Simulation summary

## Ba4MoO12Pu3 [Im-3m, No. 229]
r2SCAN results
conventional cell volume: 644.4 Å³
number of formula units Z: 2
volume per atom: 16.11 Å³

## F2OSeY2 [R-3m, No. 166]
PBEsol results
conventional cell volume (hexagonal axes, 36 atoms): 548.6 Å³
volume per atom: 15.24 Å³

## WHg2P2S2 [P3m1]
r2SCAN+rVV10 results
conventional cell volume (7 atoms): 146.9 Å³

## Ba2ZrHfO6 [P4/mmm]
PBEsol results
conventional cell volume: 145.3 Å³
number of atoms in the cell: 10